1. TcP3 [Pnma, No. 62]: r2SCAN+rVV10 unit cell volume 245.0 Å³, number of formula units Z 4, volume per atom 15.31 Å³
2. In2AlGa3P4Sb2 [Cm, No. 8]: DFT-PBEsol unit cell volume (Z = 2) 591.4 Å³
3. Pd3Sn [R-3m, No. 166]: SCAN+rVV10 unit cell volume (hexagonal axes, Z = 3) 189.5 Å³, volume per atom 15.79 Å³
4. Fe8MnNi [P3m1, No. 156]: DFT-r2SCAN unit cell volume (10 atoms) 122.7 Å³
5. NiInSn2 [P-6m2, No. 187]: DFT-r2SCAN unit cell volume (Z = 2) 179.3 Å³, volume per atom 22.41 Å³
6. CaB2O4 [I-4, No. 82]: DFT-PBE unit cell volume (14 atoms) 135.4 Å³
7. GeNbTe [P4/nmm]: r2SCAN+rVV10 unit cell volume (Z = 2) 131.4 Å³, volume per atom 21.90 Å³
8. AlSiN2H [Pca21, No. 29]: DFT-PBE unit cell volume (Z = 4) 252.0 Å³, volume per atom 12.60 Å³
9. Zn3Ga6SnGe2As3P9 [Cm, No. 8]: DFT-PBEsol unit cell volume 1005 Å³, number of atoms in the cell 48, volume per atom 20.93 Å³
10. ordered Ga0.75Al0.25As [P3m1, No. 156]: DFT-PBEsol unit cell volume (8 atoms) 182.1 Å³
11. FeBSe3 [Pmm2, No. 25]: r2SCAN+rVV10 unit cell volume 191.0 Å³, number of formula units Z 2
12. TiPt3Al8 [C222]: PET-OMat-S (machine-learned potential) unit cell volume 407.9 Å³, number of formula units Z 2
13. Re2CoZn [P4mm, No. 99]: DFT-PBEsol unit cell volume 52.49 Å³, number of atoms in the cell 4
14. Na3LiMg2Zn2F12 [I41/acd, No. 142]: DFT-r2SCAN unit cell volume 1944 Å³, number of atoms in the cell 160
15. NdDyCr2O8 [F222, No. 22]: r2SCAN+U unit cell volume (Z = 4) 659.0 Å³
16. SiSSe [P3m1, No. 156]: PBE+D3(BJ) unit cell volume 57.97 Å³, number of formula units Z 1
17. zinc-blende GaBi [F-43m, No. 216]: DFT-PBE unit cell volume 267.8 Å³, number of atoms in the cell 8
18. Sc2Nb3Si3 [P63/mcm, No. 193]: DFT-r2SCAN unit cell volume (Z = 2) 271.7 Å³
19. CeHBr2 [P63/mmc, No. 194]: r2SCAN+rVV10 unit cell volume (Z = 2) 196.6 Å³
20. TlCaCrF6 [Imma, No. 74]: r2SCAN+U unit cell volume (36 atoms) 557.6 Å³
21. Cd4SeTe3 [P3m1]: DFT-HSE06 unit cell volume 269.8 Å³, number of atoms in the cell 8, volume per atom 33.72 Å³
22. Au4Cu3 [I4/mmm, No. 139]: DFT-r2SCAN unit cell volume (14 atoms) 209.5 Å³, volume per atom 14.96 Å³
23. Cs3In3As2 [R-3m, No. 166]: PET-MAD-S 1.6 (machine-learned potential) unit cell volume (hexagonal axes, Z = 3) 838.5 Å³, volume per atom 34.94 Å³
24. CsCa(NO2)3 [R3, No. 146]: DFT-r2SCAN unit cell volume (hexagonal axes, Z = 3) 507.2 Å³
25. In3ScAl2N6 [P31m, No. 157]: DFT-PBE unit cell volume (Z = 1) 166.3 Å³
26. Ge4SSe3 [Pm]: rev-vdW-DF2 unit cell volume 183.5 Å³, number of atoms in the cell 8
27. RuCuGa2 [P4/mmm, No. 123]: DFT-PBEsol unit cell volume (4 atoms) 52.83 Å³
28. TiPdZnAl [F-43m]: r2SCAN+SOC unit cell volume 237.3 Å³, number of atoms in the cell 16, volume per atom 14.83 Å³
29. PrPdZn4 [P-6m2, No. 187]: DFT-r2SCAN unit cell volume (6 atoms) 105.6 Å³, volume per atom 17.60 Å³
30. GaB3N3As [R3m, No. 160]: r2SCAN+rVV10 unit cell volume (hexagonal axes, 24 atoms) 218.8 Å³
31. Zn2MoO4(TeO3) [P21, No. 4]: DFT-r2SCAN unit cell volume 312.0 Å³, number of formula units Z 2
32. Pb3TiO6 [R3, No. 146]: r2SCAN+rVV10 unit cell volume (hexagonal axes) 408.3 Å³, number of formula units Z 3, volume per atom 13.61 Å³